Calculated properties

formula	space group	system	functional	remark	result	measured
orthorhombic CuBe2BS4	Pmn2_1, #31	-	r2SCAN	-	enthalpy of formation -0.83 eV per atom	-
Co2Fe3	C2/m	-2.4% biaxial strain in the (001) plane	r2SCAN	-	unit-cell edge length a 11.41 Å; lattice constant b 3.910 Å; c-axis lattice parameter 2.500 Å; crystal density 8.568 g cm⁻³; ⟨d_NN⟩ 2.392 Å; d_min(Fe–first shell) 2.387 Å	-
hexagonal CsTbS2	P6_3/mmc, #194	-	r²SCAN+rVV10	-	shear modulus G 28.3 GPa; modulus of elasticity 70.8 GPa; Poisson's ratio σ 0.25; crystal density 5.14 g cm⁻³; modulus of hydrostatic compression 47.6 GPa; universal anisotropy factor A_U 0.02	-
rhombohedral Y4AuZn2Al	R-3m, #166	-	r2SCAN	-	ε_1 at 633 nm 2.2; imaginary part of the relative permittivity at 633 nm 18	-
monoclinic Pt2Ag3Zn4	C2/m, #12	-	r2SCAN	-	interband part of Im ε(ω) at a photon energy of 3 eV 6.6; interband part of Im ε(ω) at a photon energy of 5 eV 5.4	-
cubic ZrV4W	F-43m, #216	-	r2SCAN	-	zirconium electric field gradient (V_zz) 0.00 ×10²¹ V/m²; vanadium electric field gradient (V_zz) 2.26 ×10²¹ V/m²; EFG asymmetry parameter η at the V site 0.00; V NQCC (absolute value) 2.84 MHz; frequency of the uppermost V NQR line 0.610 MHz; tungsten electric field gradient (V_zz) 0.00 ×10²¹ V/m²	-
γ-TiAl	P4/mmm	-	r²SCAN+DMFT at 600 K with a fixed double counting, paramagnetic	-	PM-state E_gap (DMFT) 0.0 eV; mass renormalisation factor within DMFT 1.25; linear specific-heat coefficient γ (DMFT, per f.u.) 4.8 mJ/(mol K²); largest DMFT instantaneous on-site magnetic moment (z component) 1.63 Bohr magnetons; largest long-lived local moment along one axis in paramagnetic DMFT 0.24 Bohr magnetons	TiAl (phase not stated): band gap = 0 eV (metallic, no gap)
monoclinic MnV2S6	C2/m, #12	-	rVV10	-	average interlayer spacing 5.933 Å	-
monoclinic KPdNb7O19	Pc, #7	-	r2SCAN	-	net magnetic moment μ 0.00 μ_B/atom	-
KLiBr2	Cmcm	-	r²SCAN+rVV10	-	enthalpy of formation -1.85 eV per atom	-
tetragonal CaRu2Zn2C	P4/mmm, #123	-	r2SCAN	-	unscreened Drude plasma frequency ħω_p 3.39 eV; smallest principal Drude plasma energy ħω_p 3.22 eV; lowest-energy plasmon 12.64 eV; solar absorptance at zero transmittance 49 %; visible transmittance T_vis at a film thickness of 10 nm 28 %; hyperbolic bandwidth 0.00 eV	-
monoclinic InSiTe3	C2/m, #12	-	r²SCAN and r²SCAN+rVV10	-	highest longitudinal-optic (LO) polar mode frequency 364 cm⁻¹	-
orthorhombic Ca3In2O6	Pmc2_1, #26	-	HSE06	-	ion-clamped dielectric constant 3.71; refractive index (RI) 1.92; birefringence magnitude 0.050; sub-bandgap reflectance 0.100; optical polarizability 16.5 Å³ per formula unit	-
monoclinic BaSnS2	P2_1/c, #14	-	r2SCAN	-	bulk modulus B_0 30 GPa	-
cubic BaRu4Sb12	Im-3, #204	Pt dopant on a Ru site, 1 in 8	PBEsol	-	density of states N(E) averaged over approximately E_F ± 0.4 eV 0.456 states/eV per atom	-
orthorhombic Mn2Fe2Pt3	Imm2, #44	-	PBEsol	doubtful	density of states N(E) averaged over approximately E_F ± 0.2 eV 1.006 states/eV per atom; spin polarisation of the electronic states near the Fermi level 9.56 %; largest on-site spin moment 2.466 Bohr magnetons	-
NbAl3 on 3C-SiC(001)	-	-	r²SCAN with HSE06 band edges	this method failed its lab check	n-type Schottky barrier 0.41 eV; p-type Schottky barrier 1.81 eV	-
monoclinic Ti2Rh3Zn2	C2/m, #12	-	r2SCAN	-	atomic volume 14.4 Å³ per atom	-
rock-salt titanium monocarbide	-	+1.5% uniaxial strain along [001], other dimensions held	r2SCAN	-	density of states N(E) averaged over approximately E_F ± 0.2 eV 0.128 states/eV per atom; direction-averaged ω_p 3.800 eV; in-plane Drude plasma frequency 3.800 eV; intraband plasma frequency ω_p (E ∥ c) 3.801 eV; ⟨ρλ⟩ (orientational average) 23.48 10⁻¹⁶ Ω m²; ab-plane ρ × λ 23.38 10⁻¹⁶ Ω m²	-
tetragonal Pd14GaSn	P4/mmm, #123	-	r2SCAN	-	number of electrons in occupied 5s states per Sn atom 1.3; centre of gravity of the occupied Sn 5s states with respect to the Fermi energy -8.32 eV; number of electrons in occupied 5p states per Sn atom 2.4; centre of gravity of the occupied Sn 5p states with respect to the Fermi energy -4.38 eV	-
tetragonal IrAuZn2	P4/mmm, #123	-	r2SCAN	-	atomic volume 14.4 Å³ per atom	-
orthorhombic ScTaIr2Sb2	Pmn2_1, #31	-	r2SCAN	-	B/G 2.17; longitudinal wave speed c_L 4.74 km/s; S-wave velocity V_S 2.53 km/s; average elastic wave velocity v_m 2.83 km/s; Debye temperature (Θ_D) 309 K; minimum lattice thermal conductivity 0.73 W m-1 K-1	-
CaV2O6	C2/c	at 300 K	r2SCAN	-	median v_g of heat-carrying phonons along the κ_max direction 2.4 km/s	-
P-6m2 GaSe(0001) on R-3m NaInS2(10-11)	-	-	r²SCAN+rVV10 with HSE06 band edges	-	E_v(GaSe) - E_v(NaInS2) 0.464 eV; E_c(GaSe) - E_c(NaInS2) -0.560 eV	-
Zr2Se2S	C2/m	-	r2SCAN	-	atomic volume 22.2 Å³ per atom	-
monoclinic BaSn2O5	C2/m, #12	-	r2SCAN	-	atomic volume 14.8 Å³ per atom	-
orthorhombic Zr2Co3Ga5	Ibam, #72	-	r2SCAN	-	shortest Co–Ga bond length 2.31 Å; shortest Zr–Co bond length 2.80 Å	-
orthorhombic NaSb3O4Br2	Amm2, #38	temperature: 300	Boltzmann equation in the hybrid HSE06	-	average lattice thermal conductivity at 300 K from the Boltzmann transport equation (HSE06) 1.81 W m-1 K-1; lattice thermal conductivity along the least conductive direction at 300 K (BTE, HSE06) 0.79 W m-1 K-1; ratio of κ_L along the most conductive direction to that along the least conductive at 300 K (Boltzmann transport, HSE06) 2.96; average phonon linewidth as a percentage of frequency at 300 K from a BTE calculation at the HSE06 level 6.43 %; relative coherence contribution to the lattice thermal conductivity at 300 K (BTE, HSE06) 20.06 %	-
rhombohedral NaLuPoTe	R-3m, #166	-	PBEsol	-	unit-cell edge length a 4.341 Å; c-axis lattice parameter 45.38 Å; crystal density 7.191 g cm⁻³; ⟨d_NN⟩ 3.087 Å	-
hexagonal Mo2Tc2C3(0001) surface	P6_3/mmc, #194	-	r2SCAN	-	workfunction 4.34 eV	-
tetragonal lanthanum copper oxyselenide	P4/nmm, #129	-	r²SCAN + spin-orbit coupling	-	undoped electrical conductivity over relaxation time at 900 K 9.6e-05 ×10¹⁸ per Ω m s	-
orthorhombic Ca4Ru	Ibam, #72	Ru-99 Mossbauer data	r²SCAN+rVV10	-	chemical isomer shift of Ru relative to ruthenium metal -0.08 mm/s; quadrupole coupling eQV_zz at the Ru site -0.87 mm/s; ruthenium electric field gradient (V_zz) -11.2 ×10²¹ V/m²; EFG asymmetry parameter η at the Ru site 0.01	-